Simulation summary

compound, symmetry, case, functional, remark, result
Cu2CdSnSeS3, Cm, "temperature: 300, mass of: Sn, mass: 72.6", "Boltzmann equation in r²SCAN, with Sn's mass set to 72.6", -, "Tr(κ_ph)/3 at room temperature from the phonon Boltzmann equation at the r2SCAN level, with one atomic species assigned a different mass 4.48 W m⁻¹ K⁻¹; largest principal value of the r2SCAN BTE lattice thermal conductivity tensor at room temperature with the mass of one element artificially altered 5.21 W m⁻¹ K⁻¹; smallest principal component of the lattice thermal conductivity tensor at room temperature from the Boltzmann transport equation with r²SCAN and a modified mass for one element 3.88 W m⁻¹ K⁻¹; lattice thermal conductivity anisotropy κ_max/κ_min at room temperature with one element's mass changed (BTE, r2SCAN) 1.34; r2SCAN BTE isotope-pure κ_ph at room temperature, averaged over directions, with one element assigned a different mass 4.53 W m⁻¹ K⁻¹; mean fractional linewidth ⟨Γ/ω⟩ at room temperature from the phonon BTE (r2SCAN, one element assigned a different mass) 2.75 %"
BaPbSe2, P4/mmm, -, LDA, -, electron effective mass 0.14 m_e
VCrMn2, P4/mmm, -, r2SCAN, -, modulus of rigidity (G) 85.1 GPa; modulus of elasticity 197 GPa; Poisson's ratio (μ) 0.16; crystallographic density D_x 6.39 g/cm^3; bulk modulus −V(∂P/∂V) 95.5 GPa; universal elastic anisotropy (A_U) 0.01
Sc2ZrPt9, P4/mmm, -, r2SCAN, -, density of states at the Fermi energy including spin-orbit interaction 0.61 per eV per atom; cohesive energy with SOC 6.09 eV atom⁻¹
CuZn(110)/AlN(10−10) stack, -, -, r²SCAN+rVV10, this method failed its lab check, W_sep 1.79 J m-2; work of adhesion W_ad (at most 2γ_metal) 1.79 J m-2; Young's contact angle 84 °
La2MgIr4Ge3, P-4m2, -, r2SCAN, -, N(E_F) 0.64 per eV per atom
Al4SnO7, Pmn21, -, r2SCAN, signs depend on the cell's orientation, ionic contribution to the electro-optic coefficient r33 -2.35 pm/V; ionic contribution to the electro-optic coefficient r42 -1.53 pm/V; ionic contribution to the electro-optic coefficient r13 -1.29 pm/V; ionic contribution to the electro-optic coefficient r51 -1.28 pm/V; ionic contribution to the electro-optic coefficient r23 -1.16 pm/V
AlPS4 (aluminum thiophosphate), P-42c, -, r²SCAN+rVV10, -, 298 K rms displacement ⟨u_c²⟩^(1/2) of aluminum atoms 0.163 Å; r.m.s. amplitude of thermal vibration of Al transverse to the c-axis at T = 298 K 0.126 Å; 298 K rms displacement ⟨u_c²⟩^(1/2) of phosphorus atoms 0.138 Å; r.m.s. amplitude of thermal vibration of P transverse to the c-axis at T = 298 K 0.114 Å; 298 K rms displacement ⟨u_c²⟩^(1/2) of sulfur atoms 0.165 Å; r.m.s. amplitude of thermal vibration of S transverse to the c-axis at T = 298 K 0.138 Å